According to strained cells' stresses (r2SCAN+rVV10), GeSeS (I212121) (temperature: 900, bands: hse06, carriers: holes, doping: 19) has a longitudinal modulus, as AMSET was given it of 46 GPa.
At the strained cells' stresses (r2SCAN) level, Zn2Al2S5 (P21) (temperature: 300, bands: hse06, carriers: electrons, doping: 19) shows a longitudinal modulus, as AMSET was given it of 87 GPa.